DFT results

When HgMg2S2Se [No. 44] is calculated with PBEsol, the unit cell volume (12 atoms) is 294.5 Å³.

We ran r2SCAN on Li6NCl3 [No. 164] and found that its unit cell volume (Z = 1) is 140.2 Å³ and its volume per atom is 14.02 Å³.

We ran vdW-DF-cx on PtHgS2 [No. 156] (remark: doubtful: it relaxed to a cell whose proportions differ from the given one's by over 8%) and found that its unit cell volume is 81.71 Å³ and its number of atoms in the cell is 4.

We ran PBEsol on ThAsSe [No. 129] and found that its unit cell volume is 140.2 Å³ and its number of formula units Z is 2.

We ran PBEsol on TiIr2 [Cmmm] and found that its unit cell volume (Z = 4) is 171.6 Å³ and its volume per atom is 14.30 Å³.

When ilmenite NaBiO3 is calculated with r2SCAN, the unit cell volume (hexagonal axes) is 429.9 Å³, the number of formula units Z is 6 and the volume per atom is 14.33 Å³.

When BaAg2 [No. 191] is calculated with PBEsol, the unit cell volume is 85.03 Å³ and the number of formula units Z is 1.

When Hf2AlN [No. 166] is calculated with PBEsol, the unit cell volume (hexagonal axes, 12 atoms) is 185.8 Å³ and the volume per atom is 15.49 Å³.